{"formula": "Pt₂Ni₅Co₂", "sg": "C2/m", "xc": "r²SCAN with spin–orbit coupling", "spin magnetization [T]": 0.93}
{"formula": "AgPbTeF", "sg": "P4/nmm", "xc": "PBEsol", "G_VRH [GPa]": 21.93, "polycrystalline Young's modulus (Hill) [GPa]": 58.61, "C11 [GPa]": 96.31, "C12 [GPa]": 46.42, "C13 [GPa]": 49.16}
{"formula": "amorphous Hf72Al28 oxynitride with 50% N", "xc": "r²SCAN+rVV10", "remark": "a learned potential made the glass", "mean Born effective charge of aluminum [e]": 2.92, "mean Born effective charge of hafnium [e]": 4.76, "mean Born effective charge of nitrogen [e]": -3.13, "mean Born effective charge of oxygen [e]": -2.56}
{"formula": "BaRh2Si9", "sg": "C2/c", "xc": "r2SCAN", "electron effective mass for density of states calculations [mₑ]": 1.2, "effective density of states in the conduction band at 300 K [cm^-3]": 3.4e+19, "energy of the next conduction band above the lowest one [eV]": 0.67, "valence-band hole effective mass [mₑ]": 0.39, "effective hole mass for density of states calculations [mₑ]": 0.89, "300 K effective density of valence-band states N_V [cm^-3]": 2.1e+19}